Simulation summary

tetragonal CuAg$_{5}$Br$_{8}$ in I$\bar{4}$ / r2SCAN+U+rVV10 / m(Cu): 0.32 Bohr magnetons
hexagonal ErHPo in P$\bar{6}$m2 / r²SCAN / electron effective mass for density of states calculations: 1.2 m0 / CB effective density of states at 300 K: 3.4e+19 per cm³ / splitting between the lowest and second-lowest conduction bands: 0.00 eV / hole mass: 0.26 m0 / hole density-of-states effective mass: 0.30 m0 / hole effective density of states (Nv) at 300 K: 4e+18 per cm³
tetragonal GaZnCo$_{4}$MoTa in P4/mmm, double counting: fixed, bands: pbesol, kelvin: 600 / PBEsol+DMFT at 600 K with a fixed double counting / minimum of the magnetic-ion character at the VBM and at the CBM (DMFT, 0 if gapless or if the gap is set by a wide band): 0.00 %
RbFeIrO6 in C2 / r2SCAN+U / m(Fe): 3.19 Bohr magnetons / m(Ir): -0.60 Bohr magnetons
angelellite (Fe$_{4}$O$_{11}$As$_{2}$) / r²SCAN / rigidity modulus: 64 GPa / Young's modulus: 164 GPa
rhombohedral V$_{5}$Ca$_{3}$O$_{12}$ in R$\bar{3}$c / r2SCAN+U / mass density: 3.93 g/cc / E$_{compound}$ − E$_{competing}$ phases: -1 meV/atom
cubic Fe$_{7}$Sc$_{4}$Ge$_{6}$ in Im$\bar{3}$m / r²SCAN / saturation magnetisation μ_0M_s: 0.39 T / spin polarization ratio at the Fermi level: -2 %
orthorhombic Sc$_{2}$S$_{3}$ (scandium(III) sulfide) in Fddd, Mn substitutional on Sc, Wyckoff site 16g, x = 0.12, y = 0.12, z = 0.04 / HSE / ε(1+/0) − E$_{v}$: 0.39 eV / E$_{c}$ − ε(1+/0): 1.61 eV / ε(0/1−) − E$_{v}$: 0.92 eV / E$_{c}$ − ε(0/1−): 1.07 eV